m-ZrO2, complex of a substitutional Ga impurity at the Zr site and a substitutional Sc impurity at the Zr site (GaZr–ScZr) / HSE06 (remark: the host may rearrange around Ga_Zr–Sc_Zr(0)) / binding energy Eb for neutral defects (energy cost of separating the pair) 1.60 eV